compound & symmetry & system & theory & remark & result \\
\hline
Bi4Ti3O12 & Pc & Sn on Bi's site, site 2a at 0.45 0.25 0.74 & r²SCAN with HSE06 band edges & - & charge-state transition level (+1/−1) referenced to the VBM 2.43 eV; charge-state transition level (+1/−1) under the CBM 1.40 eV \\
amorphous WO3 & - & N on O's site, mean over sites, Fermi level at the valence band's top, against N2 molecules and O2 molecules & r2SCAN & the same calculation in HSE06 failed its lab check; a learned potential made the glass & ΔE$_{f}$ (charge state +1) 2.79 eV; ΔE$_{f}$ (charge state 0) 4.81 eV; ΔE$_{f}$ (charge state -1) 5.96 eV \\
RbAgB$_{2}$Cl$_{8}$ & R-3, no. 148 & - & r²SCAN+rVV10 & - & E above hull 8 meV per atom; E$_{coh}$ per atom 3.56 eV per atom; density 3.01 g/cm^3 \\
cubic YPtSb (110) on top of orthorhombic Ag$_{3}$PS$_{4}$ (100) & - & - & r²SCAN+rVV10 & - & ideal work of separation 1.24 J m-2; shortest interfacial contact distance 2.45 angstrom; interface dipole potential -1.53 eV \\